Calculated properties

compound & space group & theory & result \\
\hline
Pb$_{2}$Zr$_{3}$HfAs$_{2}$ & No. 187 & r2SCAN & unit cell volume (16 atoms) 364.2 Å³ \\
ZrSi$_{2}$N$_{4}$ & No. 160 & PET-OMat-S (machine-learned potential) & unit cell volume (hexagonal axes) 447.5 Å³; number of atoms in the cell 42 \\
Ba1 Pb2 Se4 Sr1 & P2/m, No. 10 & optB88-vdW & unit cell volume 255.8 Å³; number of atoms in the cell 8; volume per atom 31.97 Å³ \\
K3GaAs2 & Ibam & HSE06+D3 & unit cell volume (Z = 4) 697.7 Å³; volume per atom 29.07 Å³ \\